DFT results

InAl4PAs4 (space group R3m), -1.5% uniaxial strain along [0001] / r2SCAN / computed lowest direct band-gap energy E_dir: 1.665 eV
NaFePtO₄ (sodium iron platinum oxide) (space group Pmc2₁) / r2SCAN+U / volumetric mass density: 7.45 g/cc / decomposition energy (negative if stable): -21 meV/atom
SrAgAs (strontium silver arsenide) (space group P-62m) / r2SCAN / partial DOS of Sr 4d states at EF per eV and Sr atom: 0.002 / partial DOS of Ag 4d states at EF per eV and Ag atom: 0.002 / partial DOS of As 4s states at EF per eV and As atom: 0.001 / partial DOS of As 4p states at EF per eV and As atom: 0.008
intermetallic Ca₃Mg₇Rh₄ (space group C2/m) / r2SCAN / ε″ (interband, 3 eV): 8.9 / ε″ (interband, 5 eV): 2.4
FeCo3Pd2 (space group P2/m), on the lattice of FeCo3Ni2 / PET-OMat-S (machine-learned potential) / minimum optical phonon frequency ω_min at the Γ point (imaginary modes negative): 115.9 cm^-1
Mg₂NiTa₂O₈ (magnesium nickel tantalum oxide) (space group C2/c) / r2SCAN+U / effective density of states in the valence band at 300 K: 1.6e+20 cm⁻³ / ΔE to next VB (same spin): 0.07 eV / absolute VBM↑–VBM↓ separation: 0.38 eV
intermetallic SrCaLa₂Rh (space group P4/mmm) / r2SCAN / optical absorption per unit volume of a small spherical particle in water between 400 and 700 nm: 28 μm²/μm³ / optical absorption per unit volume of a small spherical particle in water between 700 and 1350 nm: 7.4 μm²/μm³
Ba₃Bi₂Te₂S₄ (space group R-3m) / r2SCAN+SOC (remark: The undoped crystal's own electrons and holes change the coefficient by 10 μV/K or more up to 10¹⁸ per cm³ at 300 K, up to 10¹⁹ at 600 K and up to 10²⁰ at 900 K, and the second set's often at heavier doping and lower temperature too. Those values, of which some even have their sign reversed, hang on the gap, and on giving electrons and holes the same relaxation time. r2SCAN usually makes a gap too narrow. HSE06 gives these bands a gap of 0.33 eV) / intrinsic carrier density at 300 K: 7.8e+16 cm⁻³ / intrinsic carrier density at 600 K: 1.7e+18 cm⁻³ / intrinsic carrier density at 900 K: 6.7e+18 cm⁻³
CdSnGeAsP (space group P1), at 600 K / r2SCAN / lattice thermal conductivity along the a axis: 1.7 W/m·K / b-axis lattice thermal conductivity: 1.5 W/m·K / c-axis lattice thermal conductivity: 1.1 W/m·K
TlPaCl₆ (thallium protactinium chloride) (space group R-3) / r2SCAN+rVV10 shifted to the HSE06 gap / no(589 nm): 1.93 / n (E ∥ c, λ = 589 nm): 1.92
RbMgBO3 (space group P213), electrons / HSE06+SOC / highest power factor normalised by the relaxation time at 300 K: 2.9 ×10¹⁰ W/(m K² s) / highest power factor normalised by the relaxation time at 600 K: 8.2 ×10¹⁰ W/(m K² s) / highest power factor normalised by the relaxation time at 900 K: 15 ×10¹⁰ W/(m K² s)
RbK₂CeI₆ (rubidium potassium cerium iodide) (space group R3) / r2SCAN+U / volume per atom: 51 Å³/atom
intermetallic NiPd₂Pt (space group C2/m) / r2SCAN / volume per atom: 14 Å³/atom
CaCu2Ge (space group P63/mmc) / r2SCAN / bulk modulus B: 67 GPa
intermetallic Y₄PtGa₁₂ (space group Im-3m) / r2SCAN / pressure coefficient of the highest-frequency mode: 4.2 cm-1/GPa / mode Grüneisen parameter γ of the highest optical phonon: 1.72 / lowest Grüneisen parameter among modes from 50 cm-1 upward: 1.4 / bulk modulus B: 89 GPa
CdI2-type TiTe₂ / r2SCAN+D3(BJ) (remark: without LO-TO splitting) / highest-frequency Γ mode without LO–TO splitting: 275 cm^-1
C₄₉-TiSi₂/AlAs (001) / r2SCAN / interface energy E_int: 0.81 J m-2
LiInP₂O₇ (space group P2₁), at 300 K / r2SCAN / frequency at which the normalised accumulated lattice thermal conductivity for 100 nm crystallites reaches 50%: 57 cm^-1 / frequency at which the normalised accumulated lattice thermal conductivity for 100 nm crystallites reaches 90%: 178 cm^-1
Ru₂Ni₉As (ruthenium nickel arsenide) (space group P4/mmm) / PET-OMat-S (machine-learned potential) / VRH shear modulus G: 66.66 GPa / Young's modulus (Voigt–Reuss–Hill average): 179.0 GPa / elastic constant C11: 247.8 GPa / elastic constant C12: 167.8 GPa / elastic constant C13: 159.2 GPa / elastic constant C33: 242.2 GPa
Cs₂CuF₆ (cesium copper fluoride) (space group I4/mmm) / r2SCAN / depth of the opposite-spin VBM below the overall VBM: 0.75 eV / absolute difference between majority- and minority-spin CBM energies: 0.54 eV
YSeO3F (space group P21/m) / PBEsol / volume per atom: 16 Å³/atom
HfZr₂Se₆ (hafnium zirconium selenide) (space group P-31m) / r2SCAN+rVV10 / bulk modulus B: 35 GPa
CTe₂ (space group P6₃/mmc) / HSE06 / computed band gap Eg: 0.0 eV
Te₃SeO₈ (space group P-1), substitutional S impurity at the O site (S_O), site 2i at 0.32 0.36 0.07, in the growth that favours it most / r2SCAN+rVV10 with HSE06 band edges (remark: further charges may be stable) / formation energy with the Fermi level at midgap: 3.56 eV